{"compound": "La5Sn2Bi", "space_group": "I4/mcm, No. 140", "method": "DFT (r2SCAN)", "electric field gradient Vzz at Sn [×10²¹ V/m²]": 11.3, "EFG asymmetry (Sn)": 0.91, "electric field gradient Vzz at Bi [×10²¹ V/m²]": 0.18, "EFG asymmetry (Bi)": 0.00, "Bi quadrupolar coupling magnitude [MHz]": 1.80, "highest ν_NQR(Bi) [MHz]": 0.299}
{"compound": "Ca2AgAu2", "space_group": "P4/mbm, No. 127", "method": "DFT (r2SCAN)", "electric field gradient Vzz at Ca [×10²¹ V/m²]": 2.05, "EFG asymmetry (Ca)": 0.35, "Ca quadrupolar coupling magnitude [MHz]": 2.02, "highest ν_NQR(Ca) [MHz]": 0.428, "electric field gradient Vzz at Ag [×10²¹ V/m²]": 7.80, "EFG asymmetry (Ag)": 0.00}
{"compound": "CaRhAsF", "space_group": "P4/nmm, No. 129", "method": "DFT (r2SCAN)", "electric field gradient Vzz at As [×10²¹ V/m²]": -6.24, "EFG asymmetry (As)": 0.00, "As quadrupolar coupling magnitude [MHz]": 46.9, "highest ν_NQR(As) [MHz]": 23.5, "electric field gradient Vzz at F [×10²¹ V/m²]": 0.22, "EFG asymmetry (F)": 0.00}
{"compound": "Fe3Pd2Pt2", "space_group": "C2/m, No. 12", "method": "DFT (r2SCAN)", "electric field gradient Vzz at Pd [×10²¹ V/m²]": 3.04, "EFG asymmetry (Pd)": 0.89, "Pd quadrupolar coupling magnitude [MHz]": 48.5, "highest ν_NQR(Pd) [MHz]": 13.1}
{"compound": "LiErGe", "space_group": "P-62m, No. 189", "method": "DFT (r2SCAN)", "electric field gradient Vzz at Li [×10²¹ V/m²]": 0.04, "EFG asymmetry (Li)": 0.20, "Li quadrupolar coupling magnitude [MHz]": 0.043, "highest ν_NQR(Li) [MHz]": 0.021}
{"compound": "Sc2Cu3Ag", "space_group": "P4mm, No. 99", "method": "DFT (r2SCAN)", "electric field gradient Vzz at Ag [×10²¹ V/m²]": -3.23, "EFG asymmetry (Ag)": 0.00}
{"compound": "Zr3Au2Zn", "space_group": "P4/mmm, No. 123", "method": "DFT (r2SCAN)", "electric field gradient Vzz at Zn [×10²¹ V/m²]": 1.12, "EFG asymmetry (Zn)": 0.00, "Zn quadrupolar coupling magnitude [MHz]": 3.32, "highest ν_NQR(Zn) [MHz]": 0.995}
{"compound": "CsEuBi", "space_group": "P4/nmm, No. 129", "method": "r²SCAN+rVV10", "electric field gradient Vzz at Cs [×10²¹ V/m²]": 0.34, "EFG asymmetry (Cs)": 0.00, "Cs quadrupolar coupling magnitude [MHz]": 0.028, "highest ν_NQR(Cs) [MHz]": 0.006, "electric field gradient Vzz at Eu [×10²¹ V/m²]": 5.72, "EFG asymmetry (Eu)": 0.00}